DFT results

With HSE06, we obtain for CdTe in Pnma a conventional cell volume (8 atoms) of 291.2 Å³.
Calculations on SnGeSi in P3m1, no. 156 with PBE yield a cell volume (12 atoms) of 323.0 Å³.